Computed values

Formula; Symmetry; Method; Electrical resistivity ρ of the paramagnetic phase at 600 K from DMFT [μΩ·cm]; Paramagnetic-state thermoelectric power at 600 K from dynamical mean-field theory [μV/K]
PrMn₂Si₂; No. 139; r2SCAN+DMFT at 600 K with a fixed double counting, paramagnetic, with an assumed rate for phonons; 260; -1